Calculated properties

formula  symmetry  case  method  remark  net moment [μB/atom]  observed
MgFePd6  P4/mmm  +2% biaxial strain in the (001) plane, other dimensions held  r²SCAN  -  0.59  -
SrCrMn2F8  Cmmm  (010) surface, 11.1 Å film  r²SCAN  not the ground state  1.17  -
C6H4Cl2N2Ni  Pnma  -  r2SCAN+rVV10  -  0.00  -
K2Ca3I8  C2/m  -  r2SCAN+rVV10  -  0.00  -
CaSnAs  P4/nmm  -  r2SCAN+rVV10  -  0.00  -
Be13C5N2  P-3m1  -  r²SCAN  -  0.00  -
RaMn3(PO4)3  Imma  -  r2SCAN+U  -  0.74  -
L12 Mn3Ge  Pm-3m  -  r²SCAN  -  0.00  Mn3Ge (D0_22, I4/mmm): saturation moment per atom 0.23 μB (298 K, composition Mn3.4Ge)
Ti7GaN2  Fm-3m  -  r²SCAN  -  0.15  -
HfVN2  I41/amd  -  AM05  not the ground state  0.29  -
Rb3Na2PuF9  P-3m1  -  r2SCAN+U  -  0.27  -
FeInF6  P-31c  -  r2SCAN+U  -  0.00  -